Calculated properties

Formula  Space group  Case  Functional  Calculated energy band gap [eV]
WAs  Cmcm  -3% biaxial strain in the (001) plane  DFT-HSE06  0.00
C10H17Cl4N3V  P-1  -  DFT-HSE06  3.54
CsTl4Cl5  Immm  -  r2SCAN+rVV10  3.00
Hg3CdS4  Amm2  -  B1WC  0.73
BaCuCmS3  Cmcm  -  DFT-HSE06  2.15
CuAlOSe  P4/nmm  at 2 GPa  rev-vdW-DF2  0.00
Pd3O4  Cmmm  -  DFT-HSE06  0.00
SrCa2Ag2  P4/mbm  -  DFT-r2SCAN  0.00